First-principles data

| Compound | Symmetry | Method | Remark | Total spin moment per formula unit [μB] |
|---|---|---|---|---|
| BaCdGeSe4 | Ama2 | r²SCAN+rVV10 | - | 0.00 |
| GdI2 | P-3m1 | r²SCAN+rVV10 | - | 0.00 |
| LaNdO3 | P3m1 | LDA | other calculations of this phase find no net moment | 3.0 |
| MgV2H6 | R-3m | PBE | - | 0.00 |
| antiperovskite Mn4N | Pm-3m | r²SCAN | - | 5.8 |
| Al3CrO6 | P21/m | r²SCAN+U | - | 0.00 |
| TaMnBe | Imma | r²SCAN | - | 0.00 |
| Sr16HgZn7P16 | P1 | HSEsol | - | 0.00 |
| LaCoPtSi2 | P4/nmm | LDA | - | 0.44 |
| L10 NiPd | - | PBEsol | - | 1.09 |
| RbNaY2O4 | P2/m | r²SCAN | - | 0.00 |
| MgNiFe4O8 | R3m | HSE06 | not the ground state | 22.00 |